DFT results

At the DFT (r2SCAN) level, CaSn in Cmcm, #63 shows a mean on-site force constant Φ_ii of Ca of 53 N/m and a mean on-site force constant Φ_ii of Sn of 81 N/m. At the HSE06+SOC level, p-type transport in CuN₃ in I4₁/amd, #141 shows a thermoelectric power (TEP) at 300 K with doping of 1e+18 per cubic centimetre of 524 μV/K, a thermoelectric power (TEP) at 300 K with doping of 1e+19 per cubic centimetre of 328 μV/K, a thermoelectric power (TEP) at 300 K with doping of 1e+20 per cubic centimetre of 150 μV/K and a thermoelectric power (TEP) at 300 K with doping of 1e+21 per cubic centimetre of 47 μV/K. At the HSE06+SOC level, p-type transport in Zn₂PtO₄ in P4₃22, #95 shows a maximum PF/τ at 300 K of 5.6 ×10¹⁰ W/(m K² s), a maximum PF/τ at 600 K of 8.1 ×10¹⁰ W/(m K² s) and a maximum PF/τ at 900 K of 8.4 ×10¹⁰ W/(m K² s). At the r²SCAN shifted to the HSE06 gap level, MgC₂ in P4₂/mnm, #136 shows a n(E ⊥ c) at 589 nm of 2.14 and a refractive index along the c axis at 589 nm of 1.91. At the PET-OMat-S (machine-learned potential) level, Hg2GaAlCl4 in Cm shows an average volume per atom of 34 Å³/atom. At the PET-OMat-S (machine-learned potential) level, Ba₂PbSnSe₃S in Pm, #6 (+2% strain along the [001] axis, no transverse cell relaxation) shows a minimum optical phonon frequency ω_min at the Γ point (imaginary modes negative) of 24.46 1/cm. At the hybrid DFT (HSE06) level, F on O's site in CuBO2 in I-42d (remark: further charges may be stable) shows a (+/-) defect level above the top of the valence band of 2.38 eV and a (+/-) defect level below the bottom of the conduction band of 0.53 eV. At the HSEsol level, TmAgTe₂ in R3̄m, #166 shows a magnetic moment of 0.4 Bohr magnetons per atom.